Simulation summary

## Hf₂CuBi₂ (I4/mmm)
r2SCAN+rVV10, with faces that a learned potential relaxed and DFT didn't results
formation energy of a 5 nm nanoparticle from MLIP-relaxed slabs (no DFT relaxation): -0.002 eV atom⁻¹